Formula; Symmetry; System; Functional; Remark; Result; lab value
Li2Ca5(CO3)6·2H2O; Pc; -; HSE06+D3; -; heat of formation -2.12 eV atom⁻¹; -
CsLiN2H4; P6222; -; r²SCAN; -; "pressure dependence ∂ν_i/∂P of the highest-frequency vibration 12.2 cm-1/GPa; γ_i of the highest-frequency mode 0.07; smallest Gruneisen parameter of phonon modes at 50 cm-1 and above -1.9; bulk modulus of elasticity 20 GPa"; -
Cd4Te3Se; R3m; tellurium self-interstitial, in the growth that favours it most; r2SCAN+rVV10 with HSE06 band edges; -; "E_f(q = +2, E_F = E_VBM) 1.37 eV; E_f(q = 0, E_F = E_VBM) 1.45 eV; E_f(q = -1, E_F = E_VBM) 3.38 eV"; -
MnFeP2O8; P21/m; -; r2SCAN+U; -; "oxygen 2p occupation number per atom 5.0; centroid of the occupied O 2p PDOS (E_VBM = 0) -3.39 eV"; -
FeLiSe2; P42/mcm; -; HSE; -; calculated bandgap 1.55 eV; -
Zn5MgS5Se; Pm; -; HSE; -; "unit cell dimension a 6.755 angstrom; b lattice parameter 3.896 angstrom; unit-cell edge length c 9.539 angstrom"; -
Al2InN3; P-3m1; at 3 GPa; GGA-PBEsol; -; mean atomic volume 9.6 Å3/atom; -
La2RuIr3Si4; P-4m2; -; r²SCAN; metallic, and in good metals electrons carry most of the heat; "ratio of bulk to shear moduli (K/G) 1.45; longitudinal wave speed c_L 5.36 km s⁻¹; S-wave velocity V_S 3.21 km s⁻¹; mean sound speed 3.55 km s⁻¹; Debye temperature T_D 406 K; κ_ph,min 0.97 W/m-K"; -
Rh4YLa2Ge3; P-4m2; -; r²SCAN; -; heat of formation -0.95 eV atom⁻¹; -
galena (PbS); -; -; r2SCAN+rVV10; -; "hull distance 0.0 meV atom⁻¹; crystal binding energy relative to isolated atoms 3.76 eV atom⁻¹; crystallographic density D_x 7.58 g/cm³; formation energy per atom including spin-orbit coupling -0.551 eV atom⁻¹"; cohesive energy = 135.9 kcal/mol (NaCl type), density = 7.6 g/cm³ (galena), formation enthalpy = -100.4 kJ/mol, or -0.5203 eV/atom (298 K)
Ga2CaSe2Te2; Cccm; -; PBEsol+D3; -; calculated direct gap E_g,dir 1.098 eV; -
BaEu2ZnO5; Pnma; at 300 K; r²SCAN; -; "50% quantile of the κ_L-weighted phonon frequency distribution 48 cm-1; 90% quantile of the κ_L-weighted phonon frequency distribution 177 cm-1"; -
CsAcMgS3; P21/m; -; r2SCAN+rVV10; -; "nearest-neighbour Mg–S distance 2.39 angstrom; nearest-neighbour Ac–S distance 2.94 angstrom; nearest-neighbour Cs–S distance 3.56 angstrom"; -
PbHf3Ba4O12; P4/mmm; -; r²SCAN; -; "lowest ω_opt(Γ) (< 0 if imaginary) 54.63 cm-1; relative permittivity ε_r (electronic contribution, averaged over directions) 4.617; direction-averaged n(0) 2.149"; -
Pd3NiAg3O8; C2/m; -; r2SCAN+U; -; density of states at the Fermi energy 0.24 per eV per atom; -
Mo16YO44; P1; -; r2SCAN+U; -; m_e* 2.30 m_e; -
amorphous Fe50Ni25P25 (at.%); -; -; r²SCAN; a learned potential made the glass; "harmonic phonon specific heat at 500 K 0.477 J/(g K); harmonic phonon specific heat at 600 K 0.482 J/(g K)"; -
Al3P2Sb; I-4m2; +2% uniaxial strain along [001], other dimensions held; SCAN0; -; calculated direct gap E_g,dir 2.732 eV; -
Ga3BP4; P-4m2; +0.75% biaxial strain in the (001) plane; HSE; -; mean atomic volume 18.1 Å3/atom; -
SnMn2ZnO6; R3; spins ferromagnetic; GGA-PBEsol; -; magnetization M 0.80 μ_B/atom; -
MnGeO2; Cmc21; +1% biaxial strain in the (010) plane; r2SCAN+rVV10; -; magnetization M 0.00 μ_B/atom; -
MnBr2Cl2; C2/c; -; r2SCAN+U+rVV10 shifted to the HSE06 gap; -; "clamped-ion dielectric permittivity ε(∞) 24.1; birefringence Δn at long wavelengths 6.269; Δn at 589 nm 2.534; photon energy hν at the 1 per micron onset of direct absorption 0.99 eV; calculated optical absorption onset relative to E_g 0.03 eV"; -
NbSr2KO5; Immm; -; r2SCAN shifted to the HSE06 gap; -; "photon energy hν at the 1 per micron onset of direct absorption 4.87 eV; calculated optical absorption onset relative to E_g 0.56 eV; photon energy hν at the 10 per micron onset of direct absorption 5.17 eV; direct optical absorption coefficient α at λ = 589 nm 0.00 per μm; photovoltaic efficiency limit of a 0.5 μm film from direct optical transitions 0.0 %"; -
ScAg3Zn2; P63/mmc; -; r²SCAN; -; "free-carrier plasma energy without interband screening 5.63 eV; minimum principal-axis bare plasma energy ħω_p,min 5.39 eV; energy of the lowest plasmon mode 10.61 eV; −ε′/ε″ (633 nm) 1.0; solar absorptance α_s (opaque) 30 %; light transmittance τ_v of a 10 nm layer 42 %"; -